Computed values

| Formula | Symmetry | Case | Functional | Defect formation energy of interstitial hydrogen in the +1 charge state for EF at the top of the valence band [eV] |
|---|---|---|---|---|
| YAsP4 | P21/m | interstitial hydrogen atom (H_{i}) | r²SCAN, against HSE06's band edges | 0.40 |